Simulation summary

CuAu3Ga2Al2Te8 in P-4; AMSET without the carriers' screening of phonons (r²SCAN's bands fitted to HSE06's, with spin-orbit coupling); mobility of holes at 600 K by AMSET 54 cm²/(V s); peak power factor with holes at 600 K by AMSET 16.7 μW/(cm K²); Seebeck coefficient with 10¹⁹ holes per cm³ at 600 K by AMSET 336 μV/K; peak figure of merit with holes at 600 K for an assumed lattice 0.63; mobility of holes at 600 K by AMSET along the second-best axis 50 cm²/(V s); rate at which polar phonons scatter holes in the pure crystal at 600 K 64.5 per ps
Ba2AuP in Fm-3m, temperature: 600, bands: hse06, carriers: holes, doping: 19; AMSET without the carriers' screening of phonons (r²SCAN's bands fitted to HSE06's, with spin-orbit coupling); mobility of holes at 600 K by AMSET 41 cm²/(V s); mobility of holes at 600 K by AMSET along the second-best axis 41 cm²/(V s); share of polar phonons in the pure crystal's scattering of holes at 600 K 93 %; rate at which polar phonons scatter holes in the pure crystal at 600 K 106.7 per ps; mobility with 10¹⁹ holes per cm³ at 600 K by AMSET 38 cm²/(V s); conductivity with 10¹⁹ holes per cm³ at 600 K by AMSET 61 S/cm
In4Ga3N7 in P31, temperature: 600, bands: hse06, carriers: holes, doping: 19; AMSET without the carriers' screening of phonons (r²SCAN's bands fitted to HSE06's, with spin-orbit coupling); mobility of holes at 600 K by AMSET 19 cm²/(V s); mobility of holes at 600 K by AMSET along the second-best axis 17 cm²/(V s); share of polar phonons in the pure crystal's scattering of holes at 600 K 88 %; rate at which polar phonons scatter holes in the pure crystal at 600 K 72.0 per ps; mobility with 10¹⁹ holes per cm³ at 600 K by AMSET 13 cm²/(V s); conductivity with 10¹⁹ holes per cm³ at 600 K by AMSET 20 S/cm
chalcopyrite MgSnAs₂ in I4̄2d; AMSET without the carriers' screening of phonons (r²SCAN's bands fitted to HSE06's, with spin-orbit coupling); mobility of holes at 600 K by AMSET 43 cm²/(V s); peak power factor with holes at 600 K by AMSET 23.4 μW/(cm K²); Seebeck coefficient with 10¹⁹ holes per cm³ at 600 K by AMSET 392 μV/K; peak figure of merit with holes at 600 K for an assumed lattice 0.76; mobility of holes at 600 K by AMSET along the second-best axis 41 cm²/(V s); rate at which polar phonons scatter holes in the pure crystal at 600 K 59.6 per ps